DFT results

Crystal & Symmetry & Method & Electronic heat capacity coefficient γ [mJ/(mol K²)] \\
\hline
HfNb$_2$O$_4$ & No. 141 & PBEsol+DMFT & 6.244 \\